According to MVS, tetragonal Cu$_2$AlFeS$_4$ [I$\bar{4}$] (remark: another spin order may be lower) has a net magnetic moment of 4.97 μB per formula unit.